Simulation summary

| Crystal | Space group | Method | Result |
|---|---|---|---|
| cubic NTaTi3 | Pm-3m, cubic | rev-vdW-DF2 | cell volume V (5 atoms) 71.52 Å³ |
| orthorhombic Mg2PbSe2Sn2Te3 | Immm, orthorhombic | PBEsol | cell volume V (Z = 2) 554.3 Å³; volume per atom 27.71 Å³ |